Within r²SCAN, MgYAu2 (Amm2) is found to have a unit cell volume (Z = 2) of 175.0 Å³.
Within r²SCAN, YSc2CuAl3Ge2 (Amm2) is found to have a unit cell volume of 324.0 Å³, a number of formula units Z of 2 and a volume per atom of 18.00 Å³.